First-principles data

According to r2SCAN+rVV10 with HSE06 band edges, Ti₃AlN(100)/As₂Se₃(010) (remark: this method failed a lab check: a barrier's change between two metals on one substrate) has an electron Schottky barrier of 1.34 eV and a hole Schottky barrier of 0.62 eV.

At the r2SCAN+rVV10 with HSE06 band edges level, Ni(110)/HfS₃(001) (remark: this method failed a lab check: a barrier's change between two metals on one substrate) shows an electron Schottky barrier of 0.169 eV and a hole Schottky barrier of 1.77 eV.

At the r2SCAN+rVV10 with HSE06 band edges level, LaH₂(110)/YPtSb(110) (remark: this method failed a lab check: a barrier's change between two metals on one substrate) shows an electron Schottky barrier of 0.73 eV and a hole Schottky barrier of -0.08 eV.

According to r2SCAN with hybrid band edges, the a-BeO/single-layer MoTe₂ insulator-semiconductor interface (remark: a learned potential made the glass; this method failed its lab check) has a conduction-band offset ΔE_c (BeO relative to MoTe₂) of 3.506 eV and a valence-band offset ΔE_v (barrier for holes) of 3.456 eV.

At the r2SCAN+rVV10 with HSE06 band edges level, single-layer MoTe₂ on an Au(110) electrode (remark: this method failed a lab check: a barrier's change between two contacts, against spectra) shows an electron Schottky barrier of 0.548 eV and a hole Schottky barrier of 0.828 eV.

According to r²SCAN, interfacial Zr_Ni in NiSi(001)/Si(001) (1.12×10¹⁴ cm⁻²) (remark: another sort of site lies lower; an idealized interface; this method failed its lab check) has an electron injection barrier at the contact of 0.58 eV and a p-type SBH of 0.20 eV.

At the r2SCAN+rVV10 with HSE06 band edges level, P-3m1 TiSe2(0001) on Fm-3m NaCl(100) (remark: this method failed a lab check: a barrier's change between two metals on one substrate) shows an electron Schottky barrier of 4.42 eV and a hole Schottky barrier of 2.27 eV.

At the r2SCAN with HSE06 band edges level, Eu on O-terminated diamond(001) (remark: this method failed its lab check) shows an electron Schottky barrier of 3.31 eV and a hole Schottky barrier of 1.99 eV.

At the r2SCAN+rVV10 with HSE06 band edges level, HfSiS(001)/ZnGeAs₂(100) (remark: this method failed a lab check: a barrier's change between two metals on one substrate) shows an electron Schottky barrier of 0.753 eV and a hole Schottky barrier of 0.269 eV.

According to r2SCAN+rVV10 with HSE06 band edges, Ag(111)/Ca₂Ta₂O₇(110) (remark: this method failed a lab check: a barrier's change between two metals on one substrate) has an electron Schottky barrier of 1.64 eV and a hole Schottky barrier of 2.07 eV.

At the r2SCAN+rVV10 with HSE06 band edges level, an Ag(001) coating on β-NaFeO2-type LiGaO₂(010) shows an electron Schottky barrier of 1.82 eV.

According to r²SCAN, Pt in place of Ti at the interface of TiSi(101) on Si(001) (1.69×10¹⁴ per cm²) (remark: another sort of site lies lower; a lone dopant may differ; an idealized interface; this method failed its lab check) has an electron injection barrier at the contact of 0.44 eV and a p-type SBH of 0.34 eV.

At the r2SCAN with HSE06 band edges level, 4H-SiC(0001) contacted by Ni₄B₃ (remark: this method failed its lab check) shows an electron Schottky barrier of 1.54 eV and a hole Schottky barrier of 1.60 eV.

According to r2SCAN+rVV10 with HSE06 band edges, P-421c Pd4Se(100) on Fd-3m Si(100), fit 3 (remark: this method failed a lab check: a barrier's change between two metals on one substrate) has an electron Schottky barrier of 0.432 eV and a hole Schottky barrier of 0.684 eV.

At the r2SCAN+rVV10 with HSE06 band edges level, an Ag(111) coating on La-terminated X1 oxyorthosilicate-type La₂SiO₅(010) shows an electron Schottky barrier of 2.81 eV.

According to r2SCAN+rVV10 with HSE06 band edges, FeNi₃(110)/trigonal SiO₂(101̄0) (remark: this method failed a lab check: a barrier's change between two metals on one substrate) has an electron Schottky barrier of 3.68 eV and a hole Schottky barrier of 4.19 eV.

According to r2SCAN+rVV10 with HSE06 band edges, Fm-3m Ag(111) on R-3m RbNdO2(10-14) (remark: this method failed a lab check: a barrier's change between two metals on one substrate; 4f levels left out) has an electron Schottky barrier of 2.30 eV and a hole Schottky barrier of 2.48 eV.

According to r2SCAN with hybrid band edges, the a-Be₀.₆Hf₀.₄O₁.₄/4H-SiC insulator-semiconductor interface (remark: a learned potential made the glass; this method failed a lab check: barrier for electrons) has a conduction-band offset ΔE_c (Be₀.₆Hf₀.₄O₁.₄ relative to 4H-SiC) of 1.395 eV.

According to r2SCAN with HSE06 band edges, Pt3Zn on Ge(001) (remark: this method failed its lab check) has an electron Schottky barrier of 0.65 eV and a hole Schottky barrier of 0.01 eV.

According to r2SCAN+rVV10 with HSE06 band edges, an Ag(001) coating on ZrO₂(111) (baddeleyite type) has an electron Schottky barrier of 1.20 eV.

At the r2SCAN with hybrid band edges level, the a-Nb₀.₇Si₀.₃O₂.₃₅/SiGe insulator-semiconductor interface (remark: a learned potential made the glass; this method failed its lab check) shows a conduction-band offset ΔE_c (Nb₀.₇Si₀.₃O₂.₃₅ relative to SiGe) of 0.455 eV and a valence-band offset ΔE_v (barrier for holes) of 4.378 eV.

According to r2SCAN+rVV10 with HSE06 band edges, single-layer PtTe₂ on a Bi(0001) electrode (remark: this method failed a lab check: a barrier's change between two contacts, against spectra) has an electron Schottky barrier of 0.445 eV and a hole Schottky barrier of 0.206 eV.

According to r2SCAN+rVV10 with HSE06 band edges, single-layer PdSe₂ on a HfTe₂ electrode (remark: this method failed a lab check: a barrier's change between two contacts, against spectra) has an electron Schottky barrier of 1.17 eV and a hole Schottky barrier of 1.07 eV.

At the r2SCAN+rVV10 with HSE06 band edges level, WC(112̄0)/Ba₂OTe(001) (remark: this method failed a lab check: a barrier's change between two metals on one substrate) shows an electron Schottky barrier of 0.421 eV and a hole Schottky barrier of 2.00 eV.

According to r2SCAN+rVV10 with HSE06 band edges, Im-3m Cs(110) on F-43m ZnS(110) (remark: this method failed a lab check: a barrier's change between two metals on one substrate) has an electron Schottky barrier of 0.543 eV and a hole Schottky barrier of 2.86 eV.

According to r2SCAN+rVV10 with HSE06 band edges, monolayer α-In2Se3 (octahedral In down) on MoSi2(110) (remark: this method failed a lab check: a barrier's change between two contacts, against spectra) has an electron Schottky barrier of -0.558 eV and a hole Schottky barrier of 2.096 eV.

According to r2SCAN with HSE06 band edges, InGaAs₂(001) contacted by SrSi (remark: this method failed its lab check) has an electron Schottky barrier of -0.58 eV and a hole Schottky barrier of 1.10 eV.

According to r2SCAN with HSE06 band edges, TiPt3 on 4H-SiC(0001) (remark: this method failed its lab check) has an electron Schottky barrier of 2.04 eV and a hole Schottky barrier of 1.10 eV.

At the r2SCAN+rVV10 with HSE06 band edges level, Au(100)/BaO(100) (remark: this method failed a lab check: a barrier's change between two metals on one substrate) shows an electron Schottky barrier of 2.19 eV and a hole Schottky barrier of 1.04 eV.

According to r2SCAN+rVV10 with HSE06 band edges, Sn(110)/BaZrO₃(100), fit 2 (remark: this method failed a lab check: a barrier's change between two metals on one substrate) has an electron Schottky barrier of 1.50 eV and a hole Schottky barrier of 3.18 eV.

According to r2SCAN with HSE06 band edges, Si(001) contacted by Lu₅Si₃, with Bi segregated at the interface (remark: this method failed its lab check) has an electron Schottky barrier of 0.19 eV and a hole Schottky barrier of 0.93 eV.

At the r²SCAN level, P replacing Si at the interface between C49-TiSi₂(131) and Si(111) (1.3×10¹⁴ cm⁻²) (remark: an idealized interface; this method failed its lab check) shows an electron injection barrier at the contact of 0.51 eV and a p-type SBH of 0.27 eV.